First-principles data

Compound, Space group, Functional, MLIP ratio of the top to the bottom of the first phonon gap (1 if gapless), MLIP zero-point energy E_ZPE [meV per atom], Vibrational entropy at 298 K by a learned potential [J/(mol K)]
rhombohedral Al4MoC3, No. 166, "PET-MAD, harmonic, on a structure that the potential relaxed and DFT didn't", 1.07, 77.9, 130.4
PbS2, R-3m, "a learned potential, harmonic, on a structure that the potential relaxed and DFT didn't", 1, 32.4, 105.6
orthorhombic NiYBaO4, No. 62, "PET-OMat, harmonic, on a structure that the potential relaxed and DFT didn't", 1.08, 48.8, 172.2
orthorhombic ZnSr2SiS5, No. 61, "PET-MAD, harmonic, on a structure that the potential relaxed and DFT didn't", 1.03, 40.0, 274.5
trigonal Co3NiS4, No. 164, "PET-OMat, harmonic, on a structure that the potential relaxed and DFT didn't", 1.02, 47.7, 190.4
SrPbO3, R-3, "a learned potential, harmonic, on a structure that the potential relaxed and DFT didn't", 1.09, 53.3, 123.0
trigonal BiCaKCl6, No. 163, "a learned potential, harmonic, on a structure that the potential relaxed and DFT didn't", 1.08, 25.6, 369.9
Lu3Te4, Cmmm, "a learned potential, harmonic, on a structure that the potential relaxed and DFT didn't", 1, 19.3, 313.6